First-principles data

formula; functional; VBM of the film relative to the substrate [eV]; CBM of the film relative to the substrate [eV]
R-3 CaSnO3(0001) on P3221 SiO2(10-10); r2SCAN+rVV10 with HSE06 band edges; 0.712; -2.35
palmierite-type Ba₃V₂O₈(01-12)/cubic Li₂AgSb(110) heterostructure; r2SCAN+rVV10 with HSE06 band edges; -4.94; -0.266